We ran r2SCAN on RbPdH (Cmcm, #63) and found that its magnetic moment is 0.00 μB per formula unit.

We ran r²SCAN+D4 on EuZn2P2 (P-3m1, #164) and found that its magnetic moment is 7.0 μB per formula unit.

We ran SCAN+rVV10 on Mg2MnBr6 (P-31m) (remark: other calculations of this phase find no net moment) and found that its magnetic moment is 5.00 μB per formula unit.

We ran PBEsol on CoMn4S8 (C2/m, #12) and found that its magnetic moment is 0.00 μB per formula unit.

We ran PBE on Mn2Nb4Si3Ge2 (Ibam) and found that its magnetic moment is 0.00 μB per formula unit.

When Fe13V8O32 (C2/m, #12) is calculated with r2SCAN, the magnetic moment is 3.93 μB per formula unit.

When Cr2SeTe (P4mm, #99) is calculated with MS2 (remark: another spin order may be lower), the magnetic moment is 0.51 μB per formula unit.

When rhodochrosite (MnCO3) (R-3c) is calculated with RPBE+U (remark: not the ground state), the magnetic moment is 5.0 μB per formula unit.

When YSn4Sb5 (R-3m, #166) is calculated with r2SCAN, the magnetic moment is 0.00 μB per formula unit.

When Gd2CuHgAl6 (P4mm, #99) is calculated with PBE+U, the magnetic moment is 0.00 μB per formula unit.

When FeZrF6 (P-1, #2) is calculated with r²SCAN+U, the magnetic moment is 0.00 μB per formula unit.

When MnRh2Ga (Fm-3m) is calculated with N12-SX (remark: other calculations of this phase find no net moment), the magnetic moment is 4.44 μB per formula unit.

When MgB6H5 (Imma, #74) is calculated with r2SCAN, the magnetic moment is 0.00 μB per formula unit.

When Y2Co17 (R-3m) is calculated with r2SCAN, the magnetic moment is 28.73 μB per formula unit.

When γ′-Ni3Al (Pm-3m, #221) is calculated with LDA, the magnetic moment is 0.58 μB per formula unit.

When CrTi3P4 (P2/m) is calculated with HSE06 (remark: not the ground state), the magnetic moment is 3.63 μB per formula unit.

We ran r2SCAN on LaMoO4 (C2/c, #15) (remark: other calculations of this phase find no net moment) and found that its magnetic moment is 1.00 μB per formula unit.

When LaTiOsO6 (P2/m, #10) is calculated with r2SCAN, the magnetic moment is 0.00 μB per formula unit.

We ran HSE06 on CdGaAsTe (R3m, #160) and found that its magnetic moment is 0.00 μB per formula unit.

When Ra2HoAsO6 (Fm-3m, #225) is calculated with r2SCAN (remark: 4f moments left out), the magnetic moment is 0.00 μB per formula unit.

We ran r2SCAN on BaSr2Ti2O7 (I4/mmm, #139) and found that its magnetic moment is 0.00 μB per formula unit.

When Ni2Au (P-1, #2) is calculated with r2SCAN (remark: the magnetic order is undecided), the magnetic moment is 1.52 μB per formula unit.

When Sr2CoPO6 (Fm-3m, #225) is calculated with LDA (remark: another spin order may be lower), the magnetic moment is 4.00 μB per formula unit.

When Ti3Mn3SnGe2 (P-62m, #189) is calculated with r2SCAN, the magnetic moment is 7.8 μB per formula unit.

We ran MGGAC on Fe6CoPt2Rh (P4mm, #99) (remark: another spin order may be lower) and found that its magnetic moment is 21.34 μB per formula unit.

When KZnP (P-6m2, #187) is calculated with r2SCAN, the magnetic moment is 0.00 μB per formula unit.

We ran r2SCAN on LaReCN2 (P4/mmm, #123) and found that its magnetic moment is 0.00 μB per formula unit.

We ran r2SCAN on Mo3Cr (Fm-3m) and found that its magnetic moment is 0.3 μB per formula unit.

We ran r²SCAN+rVV10 on BaPt(PO4)2 (C2/m) and found that its magnetic moment is 0.00 μB per formula unit.

When Ba3Nb6Si4O26 (P-62m, #189) is calculated with r2SCAN, the magnetic moment is 0.00 μB per formula unit.

We ran r2SCAN on Hf2CrMn (Fm-3m, #225) (remark: another spin order may be lower) and found that its magnetic moment is 2.82 μB per formula unit.

We ran HSE06 on Ir2CoPdSi2 (P3m1, #156) (remark: another spin order may be lower) and found that its magnetic moment is 2.02 μB per formula unit.